Simulation summary

DFT (r2SCAN) predicts that HfTiNb2 [F-43m] has an interband imaginary permittivity ε″ at 3 eV of 17 and an interband imaginary permittivity ε″ at 5 eV of 11.
DFT (r2SCAN) gives Zr6C5 [C2/m] an interband imaginary permittivity ε″ at 0.5 eV of 21, an interband imaginary permittivity ε″ at 0.75 eV of 22, an interband imaginary permittivity ε″ at 1 eV of 20, an interband imaginary permittivity ε″ at 1.25 eV of 14, an interband imaginary permittivity ε″ at 1.5 eV of 12 and an interband imaginary permittivity ε″ at 2 eV of 15.
DFT (r2SCAN) predicts that MgPd<sub>2</sub>Ga<sub>2</sub> [C2/c] has an interband imaginary permittivity ε″ at 0.5 eV of 88, an interband imaginary permittivity ε″ at 0.75 eV of 71, an interband imaginary permittivity ε″ at 1 eV of 43, an interband imaginary permittivity ε″ at 1.25 eV of 35, an interband imaginary permittivity ε″ at 1.5 eV of 21 and an interband imaginary permittivity ε″ at 2 eV of 13.
DFT (r2SCAN) predicts that Ta<sub>4</sub>Rh<sub>5</sub>In [P4/mmm] has an interband imaginary permittivity ε″ at 0.5 eV of 51, an interband imaginary permittivity ε″ at 0.75 eV of 24, an interband imaginary permittivity ε″ at 1 eV of 27, an interband imaginary permittivity ε″ at 1.25 eV of 23, an interband imaginary permittivity ε″ at 1.5 eV of 20 and an interband imaginary permittivity ε″ at 2 eV of 27.
DFT (r2SCAN) gives Y<sub>4</sub>ZnInAl<sub>2</sub> [R-3m] an interband imaginary permittivity ε″ at 3 eV of 15 and an interband imaginary permittivity ε″ at 5 eV of 4.4.
DFT (r2SCAN) gives Ag<sub>3</sub>Zn<sub>12</sub>Al [P4/mmm] an interband imaginary permittivity ε″ at 0.5 eV of 106, an interband imaginary permittivity ε″ at 0.75 eV of 95, an interband imaginary permittivity ε″ at 1 eV of 65, an interband imaginary permittivity ε″ at 1.25 eV of 37, an interband imaginary permittivity ε″ at 1.5 eV of 22 and an interband imaginary permittivity ε″ at 2 eV of 12.
DFT (r2SCAN) predicts that HfPd2Zn3 [P6/mmm] has an interband imaginary permittivity ε″ at 0.5 eV of 76, an interband imaginary permittivity ε″ at 0.75 eV of 40, an interband imaginary permittivity ε″ at 1 eV of 25, an interband imaginary permittivity ε″ at 1.25 eV of 25, an interband imaginary permittivity ε″ at 1.5 eV of 23 and an interband imaginary permittivity ε″ at 2 eV of 12.
DFT (r2SCAN) gives ZrPt<sub>2</sub>Zn [Pmmn] an interband imaginary permittivity ε″ at 3 eV of 16 and an interband imaginary permittivity ε″ at 5 eV of 11.
DFT (r2SCAN) gives CaPdPtGa<sub>5</sub> [Imm2] an interband imaginary permittivity ε″ at 3 eV of 11 and an interband imaginary permittivity ε″ at 5 eV of 6.7.
DFT (r2SCAN) gives BaAu<sub>2</sub>GaSn [I-4m2] an interband imaginary permittivity ε″ at 0.5 eV of 50, an interband imaginary permittivity ε″ at 0.75 eV of 31, an interband imaginary permittivity ε″ at 1 eV of 27, an interband imaginary permittivity ε″ at 1.25 eV of 27, an interband imaginary permittivity ε″ at 1.5 eV of 18 and an interband imaginary permittivity ε″ at 2 eV of 17.
DFT (r2SCAN) predicts that Sc<sub>3</sub>Pd<sub>4</sub> [R-3] has an interband imaginary permittivity ε″ at 3 eV of 11 and an interband imaginary permittivity ε″ at 5 eV of 11.
DFT (r2SCAN) gives VAl<sub>8</sub> [I4/mmm] an interband imaginary permittivity ε″ at 0.5 eV of 184, an interband imaginary permittivity ε″ at 0.75 eV of 124, an interband imaginary permittivity ε″ at 1 eV of 89, an interband imaginary permittivity ε″ at 1.25 eV of 67, an interband imaginary permittivity ε″ at 1.5 eV of 58 and an interband imaginary permittivity ε″ at 2 eV of 41.
DFT (r2SCAN) predicts that SrPdPtIn [R3m] has an interband imaginary permittivity ε″ at 3 eV of 6.4 and an interband imaginary permittivity ε″ at 5 eV of 3.8.
DFT (r2SCAN) gives ScCoIrAl [F-43m] an interband imaginary permittivity ε″ at 3 eV of 8.9 and an interband imaginary permittivity ε″ at 5 eV of 12.
DFT (r2SCAN) predicts that BaPtSi<sub>4</sub> [C2/m] has an interband imaginary permittivity ε″ at 3 eV of 16 and an interband imaginary permittivity ε″ at 5 eV of 9.1.
DFT (r2SCAN) gives MgPtCuAl [F-43m] an interband imaginary permittivity ε″ at 3 eV of 15 and an interband imaginary permittivity ε″ at 5 eV of 5.3.